Calculated properties

* C2HgN2 (I-42d), at 4 GPa: r2SCAN+D3(BJ) (remark: doubtful) electron effective mass 1.12 m0
* GdNbO4 (C2/c), -1% uniaxial strain along [010]: PBEsol (remark: doubtful) electron effective mass 2.85 m0
* LaO8P2Sc (P-3m1): r2SCAN electron effective mass 2.90 m0
* O8PaRbV2 (P-3m1): r2SCAN electron effective mass 2.20 m0
* orthorhombic AsZn: HSE06 with spin-orbit coupling where it matters, over all directions electron effective mass 0.21 m0
* SiAsSe3 (R-3): r2SCAN+rVV10 electron effective mass 0.56 m0
* C8H12MnN2O4S (Pmc21): r2SCAN+rVV10 electron effective mass 3.90 m0
* ordered CaZr0.25Ti0.75SiO5 (P-1): r2SCAN electron effective mass 5.60 m0
* ordered Sn0.5Si0.5O2 (Cc): PBEsol electron effective mass 0.54 m0
* LiNaSe (F-43m): TASK electron effective mass 0.33 m0
* C9H11NO6S (P-1): r2SCAN+rVV10 electron effective mass 17.00 m0
* AsK2PSi (Ima2): AM05 electron effective mass 0.75 m0